DFT (LDA) gives orthorhombic PbCN₂ (No. 62) a cell volume V of 237.8 Å³ and a number of atoms in the cell of 16. MACE-MPA-0 (machine-learned potential) gives Sn2SeTe (R-3m) a volume of the conventional unit cell (hexagonal axes) of 360.9 Å³, a number of atoms in the cell of 12 and a volume per atom of 30.08 Å³. DFT (LDA) gives rhombohedral CuSn (No. 166) a conventional cell volume (hexagonal axes, 6 atoms) of 106.9 Å³ and a volume per atom of 17.82 Å³. MACE-MPA-0 (machine-learned potential) gives Cd3SeTe2 (I-4m2) a cell volume of 413.9 Å³ and a number of formula units Z of 2.